Computed values

When Ti3Ge2 [No. 127] is calculated with ab initio molecular dynamics (r2SCAN, at a learned potential's melting point), the ρ_liq at the calculated T_m (AIMD) is 5.24 g cm⁻³, the AIMD mean atomic diffusivity in the liquid at the calculated T_m is 1.3 10⁻⁵ cm²/s and the N(E_F) of the liquid at the calculated T_m (AIMD) is 0.86 per eV and atom.